First-principles data

Calculations on LiTl$_2$AlF$_6$ [Fm$\bar{3}$m] with r2SCAN shifted to the HSE06 gap yield a direct absorption onset at α = 10 μm⁻¹ of 5.61 eV, a direct-transition absorption coefficient α(589 nm) of 0.00 per μm and an ideal solar cell efficiency for a 0.5 μm thick absorber with direct absorption only of 0.0 %.
Calculations on β-TeO$_3$ (+1.6% biaxial strain in the (10-10) plane, other dimensions held) with HSE yield a calculated minimum vertical band gap of 2.627 eV.
With r²SCAN, we obtain for Mg$_2$ZrZn$_4$ [Immm] a mean atoms-in-molecules (AIM) basin volume for Mg of 7.2 Å3, a mean atoms-in-molecules (AIM) basin volume for Zr of 15.9 Å3 and a mean atoms-in-molecules (AIM) basin volume for Zn of 22.9 Å3.
Calculations on arsenopyrite-type RuSbTe with HSE06 + SOC yield a thermopower of the undoped material at 600 K assuming DOS-proportional scattering of 802 uV/K and a thermopower of the undoped material at 900 K assuming DOS-proportional scattering of 498 uV/K.
Calculations on CaPb2SnBr8 [P2/m] with r2SCAN+rVV10 yield an EFG tensor eigenvalue V$_{zz}$ for Sn of -1.87 ×10²¹ V/m² and an EFG asymmetry parameter η at the Sn site of 0.95.
Calculations on Er2H2IBr3 [P3m1] with r2SCAN+rVV10 yield an electron band mass of 0.97 m₀.
With r2SCAN+rVV10 with HSE06 band edges, we obtain for F$_{Se}$ in beta-GeSe$_2$ [P2$_1$/c] (site 4e at 0.23 0.12 0.9, in the growth that favours it most) an E$_f$(q = +1, E$_F$ = E$_{VBM}$) of 0.03 eV, an E$_f$(q = 0, E$_F$ = E$_{VBM}$) of 0.99 eV and an E$_f$(q = -1, E$_F$ = E$_{VBM}$) of 2.34 eV.
Calculations on KLiPuCl$_5$ [C2/c] with r2SCAN+rVV10 yield a cell volume per atom of 29.0 A^3/atom.
With r²SCAN, we obtain for TiCo$_4$Ga [F$\bar{4}$3m] a μ$_{0M}$ of 0.94 T and a spin polarization P at the Fermi energy of -22 %.
With r2SCAN+rVV10, we obtain for P21/m ZrSe3(001) on Ibam Ba2ZnBi2(011) a work of separation W$_{sep}$ of 1.01 J m-2, a shortest distance across the interface of 2.58 Å and an interfacial dipole of 1.19 eV.
Calculations on LaScAl2O6 [P4/mmm] (2 + 2 superlattice) with r²SCAN yield a reciprocal of the direction-averaged inverse hole effective mass of 1.818 m₀.
With r2SCAN+rVV10, we obtain for amorphous C$_{57}$Si$_{28}$O$_{10}$H$_5$ (2.458 g/cm3) (remark: a learned potential made the glass) a harmonic phonon specific heat at 100 K of 0.201 J/(g K), a harmonic phonon specific heat at 150 K of 0.365 J/(g K), a harmonic phonon specific heat at 200 K of 0.518 J/(g K), a harmonic phonon specific heat at 250 K of 0.653 J/(g K), a harmonic phonon specific heat at 300 K of 0.770 J/(g K) and a harmonic phonon specific heat at 400 K of 0.956 J/(g K).
With r²SCAN, we obtain for Ti$_2$CoNi$_9$ [P4/mmm] a hyperbolic spectral bandwidth Δ(ħω) of 0.00 eV and an interband ε$_2$ averaged over 800–2500 nm of 51.
Calculations on Mg vacancy in Mg6Se5S [C2/m] (site 8j at 0.24 0.34 0.75, in the growth that favours it most) with r2SCAN with HSE06 band edges yield an E$_f$(q = +2, E$_F$ = E$_{VBM}$) of 0.97 eV, an E$_f$(q = 0, E$_F$ = E$_{VBM}$) of 2.09 eV, an E$_f$(q = -1, E$_F$ = E$_{VBM}$) of 2.36 eV and an E$_f$(q = -2, E$_F$ = E$_{VBM}$) of 3.01 eV.
Calculations on AsTeS$_3$ [P2$_1$/c] with r2SCAN shifted to the HSE06 gap + SOC yield a calculated offset of the absorption onset above the band gap of 0.00 eV, a direct absorption onset at α = 10 μm⁻¹ of 0.93 eV, a direct-transition absorption coefficient α(589 nm) of 16 per μm and an ideal solar cell efficiency for a 0.5 μm thick absorber with direct absorption only of 11.3 %.
Calculations on Ba$_6$As$_3$P [Cm] with r2SCAN0 yield a calculated band gap of 1.42 eV.
Calculations on Ga$_4$Si$_3$P$_3$N$_{13}$ [P$\bar{4}$3n] with r²SCAN yield a G of 111 GPa and a Young's modulus of 277 GPa.
With HSE, we obtain for the Ca$_{Al}$-Li$_{Al}$ complex in AlN (remark: the host may rearrange around Ca_Al–Li_Al(+2)) a binding energy for Ca$_{Al}^{+}$ + Li$_{Al}^{+}$ -> (Ca$_{Al}$–Li$_{Al}$)$^{2+}$ (positive means attraction) of 0.93 eV.
With r²SCAN, we obtain for Sr3MgGeN4 [Pnna] (at 600 K) a median phonon mean free path for heat conduction of 16 nm, a κ-weighted median phonon speed of 2.7 km/s and a median phonon lifetime (heat-carrying modes) of 5.6 ps.
Calculations on Sr on Y's site in amorphous Y2O3 (mean over sites, Fermi level at the valence band's top, against fcc Sr and hcp Y) with r²SCAN (remark: the same calculation in HSE06 failed its lab check; a learned potential made the glass) yield a formation energy of the defect with charge 0 of 4.17 eV and a formation energy of the defect with charge -1 of 4.56 eV.
Calculations on RbCo3O6 [C2/m] with MS-B86bl yield a magnetic moment per atom of 0.20 Bohr magnetons per atom.
With HISS, we obtain for MgZnS2 [Pna21] (+1% biaxial strain in the (001) plane) a calculated band gap of 4.46 eV.
Calculations on cooperite (PtS) (-1% uniaxial strain along [100]) with r²SCAN yield a min. optical phonon freq. at Γ (imag. as negative) of 108.6 1/cm.
With MACE-MPA-0 (machine-learned potential), we obtain for Co$_3$PtN [P$\bar{4}$m2] (remark: not the ground state) a K$_0$ of 243 GPa.